Simulation summary

[r²SCAN] C2CrIn2Ti3 (#156): electrons per atom (filled shells, Ti 3d) = 2.8, band centre from the Fermi level (filled shells, Ti 3d) = -2.31 eV, electrons per atom (filled shells, Cr 3d) = 5.0, band centre from the Fermi level (filled shells, Cr 3d) = -2.25 eV, electrons per atom (filled shells, In 5s) = 1.2, band centre from the Fermi level (filled shells, In 5s) = -5.54 eV
[r2SCAN+rVV10] ordered Sc2Te2.5Se0.5 (#12): plasma frequency = 1.40 eV, rms Fermi velocity = 3.47 ×10⁵ m/s, resistivity times mean free path = 92.6 ×10⁻¹⁶ Ω m², lowest plasma frequency = 1.09 eV, highest plasma frequency = 1.67 eV, resistivity times mean free path along best axis = 69.5 ×10⁻¹⁶ Ω m²
[BEEF-vdW] Cl4O4Sc3V (#42): formation energy = -2.77 eV per atom
[r²SCAN] MgRh2Sc (#123): mean Bader basin volume (Sc) = 9.8 Å³, mean Bader basin volume (Mg) = 5.2 Å³, mean Bader basin volume (Rh) = 23.6 Å³
[r²SCAN] Ca2Zn (I4/mcm) (remark: doubtful: the k-mesh, or the interpolation on it, may be too coarse): highest zone-centre vibration of the computed cell = 176.5 cm⁻¹
[r²SCAN] CoSc3 (#19): Neel temperature = 34 K, mean field temperature = 40 K, Curie Weiss temperature = -17 K, magnon bandwidth = 69 meV
[r²SCAN] C6HfTa5 (#12): states at the Fermi level = 0.29 per eV per atom
[r2SCAN+rVV10 with HSE06 band edges] antifluorite Cl6K2Pt (#225), interstitial H atom, in the growth that favours it most: formation energy with Fermi level at valence band top (charge +1) = -0.50 eV, formation energy with Fermi level at valence band top (charge 0) = 1.49 eV, formation energy with Fermi level at valence band top (charge -1) = 3.90 eV
[HSE06+BSE] Mg2LuSbO6 (C2/m): reflectance at 589 nm = 10.73 %, refractive index at 589 nm = 1.975
[r²SCAN] Sc2NiRh (P4/mmm): states at the Fermi level per eV per atom of its element (Sc 3d) = 0.40, states at the Fermi level per eV per atom of its element (Ni 3d) = 0.45, states at the Fermi level per eV per atom of its element (Rh 4d) = 0.26
[MACE-MPA-0 (machine-learned potential)] HfPt2S10Ta2 (#2), As-for-S substitution (next to 1 Hf and 2 Ta), 1 in 20 (remark: doubtful: it includes the strain energy of another functional's geometry): substitution energy = 1.55 eV
[r²SCAN] InLiO8Rh4 (#216), at 600 K: frequency below which heat is carried (50%) = 71 cm-1, frequency below which heat is carried (90%) = 207 cm-1
[r2SCAN + SOC] ordered Mg0.2Zn0.8Te (#156): undoped Seebeck coefficient with scattering by density of states (900 K) = -848 μV/K
[r²SCAN] RhSSb (#29): energy above hull = 0.0 meV/atom, cohesive energy = 4.32 eV/atom, density = 7.62 g/cm³, formation energy with spin-orbit coupling = -0.667 eV/atom; vs expt.: RhSSb (pyrite-type derivative): density 7.79 g/cm³ (298 K, ordered, X-ray density)
[r2SCAN with HSE06 band edges] O20Sn7Ti3 (#65), O vacancy defect, site 8o at 0.2 0 0.3 (remark: further charges may be stable): transition level above valence band (+2/0) = 2.34 eV, transition level below conduction band (+2/0) = 1.36 eV
[r2SCAN+rVV10] CdI2-type SiS2 (P-3m1): lattice thermal conductivity along a at 300 K by the Boltzmann equation in r2SCAN = 35.53 W/(m K), lattice thermal conductivity along b at 300 K by the Boltzmann equation in r2SCAN = 35.53 W/(m K), lattice thermal conductivity along c at 300 K by the Boltzmann equation in r2SCAN = 2.90 W/(m K), free path beyond which half of the heat is carried at 300 K by the Boltzmann equation in r2SCAN = 29.9 nm, mean lattice thermal conductivity with one isotope of each element at 300 K by the Boltzmann equation in r2SCAN = 24.99 W/(m K), share of the heat-carrying phonons' scattering that is by four-phonon collisions at 300 K by the Boltzmann equation in r2SCAN = 3.6 %
[r²SCAN] CuNi3 (#221): mean linear thermal expansion (100 K) = 6.7 ppm/K, mean linear thermal expansion (200 K) = 10.9 ppm/K, mean linear thermal expansion (300 K) = 12.1 ppm/K, mean linear thermal expansion (400 K) = 12.6 ppm/K, mean linear thermal expansion (500 K) = 12.9 ppm/K, mean linear thermal expansion (700 K) = 13.3 ppm/K
[r2SCAN+rVV10] BiCdNa (#186): nearest neighbours (Cd–Bi) = 2.97 Å, nearest neighbours (Na–Cd) = 3.19 Å
[r2SCAN with HSE06's shift] amorphous AgAsS (atomic ratio Ag:As:S = 17:33:50) (remark: a learned potential made the glass): refractive index at 1550 nm = 2.896
[DFT-LDA] TiAl3-type InPd3 (#139), Lu-for-Pd substitution (site 1 of 2), 16.7% Lu: density of states within about 0.4 eV of the Fermi level = 0.407 states/eV per atom
[r²SCAN] Mg3Ag3Sn (P63/m): colour CIELAB (L*) = 90, colour CIELAB (a*) = -1, colour CIELAB (b*) = 0.00, colour CIELAB (C*) = 1
[r²SCAN] double perovskite CaIrO6Sr2, at 600 K: lattice thermal conductivity = 1.6 W/(m K), isotopically pure lattice thermal conductivity = 1.6 W/(m K), lattice thermal conductivity in 100 nm grains = 1.4 W/(m K), lattice thermal diffusivity = 0.58 mm²/s, isochoric heat capacity = 2.83 MJ/(m³ K), heat capacity weighted anharmonic linewidth percent of frequency = 6.2
[r2SCAN with HSE06 band edges] scheelite-type DyNbO4, Dy-on-Nb antisite: zero phonon line (electron capture at charge +2) = 4.09 eV, relaxation energy (electron capture at charge +2) = 2.96 eV, mean phonon energy (electron capture at charge +2) = 35 meV, lower bound on the Huang Rhys factor (electron capture at charge +2) = 84.9, classical barrier to nonradiative capture (electron capture at charge +2) = 0.11 eV, emission peak if radiative (electron capture at charge +2) = 1.14 eV
[r²SCAN] D024 Pd3Ti(10-11) surface, top layer half a plane of Pd, then Pd3Ti: work function = 4.50 eV